Sm2Mg5Ni2Cd (C2/m) / r2SCAN / volume of the unit cell (40 atoms) 850.4 Å³
Li2SiTe3 (Imm2) / vdW-DF-C09 / unit cell volume (12 atoms) 353.4 Å³ / volume per atom 29.45 Å³
C14H14ClN (P-1) / r2SCAN+rVV10 / conventional cell volume (Z = 2) 538.2 Å³ / volume per atom 8.970 Å³
KCuZnTe2 (I-4m2) / r2SCAN+rVV10 / unit cell volume 265.4 Å³ / number of atoms in the cell 10
GaB3N3P (P3m1) / PBE+D3(BJ) / volume of the conventional unit cell 88.40 Å³ / number of formula units Z 1
Ti4Be3Si3 (Amm2) / r2SCAN / volume of the conventional unit cell (20 atoms) 260.4 Å³ / volume per atom 13.02 Å³
gallium antimonide (P42/mnm) / r2SCAN / cell volume V 244.1 Å³ / number of atoms in the cell 8
SnCSi6 (Pmm2) / HSEsol / volume of the conventional unit cell (8 atoms) 145.0 Å³
Cs6MgGe8 (Pa-3) / r2SCAN / unit-cell volume 2567 Å³ / number of atoms in the cell 60 / volume per atom 42.79 Å³
rutile iridium oxide / LDA / unit-cell volume 62.53 Å³ / number of formula units Z 2 / volume per atom 10.42 Å³
K2LiSbCl6 (Fm-3m) / r2SCAN / cell volume V 1088 Å³ / number of atoms in the cell 40 / volume per atom 27.19 Å³
SnPtS4 (P2/m) / PET-OMAD-S+D3(BJ) (machine-learned potential) / unit cell volume (6 atoms) 111.1 Å³
MgCoF4 (Cmmm) / PBEsol / cell volume V 134.1 Å³ / number of atoms in the cell 12
Au3AgZn4 (R-3m) / r2SCAN / unit cell volume (hexagonal axes) 374.0 Å³ / number of formula units Z 3
LiSiGeAs3 (Cc) / PET-MAD-S 1.6 (machine-learned potential) / unit cell volume 535.9 Å³ / number of atoms in the cell 24 / volume per atom 22.33 Å³
TiCoPtAl (P4222) / EAM (force field) / unit-cell volume 238.1 Å³ / number of formula units Z 4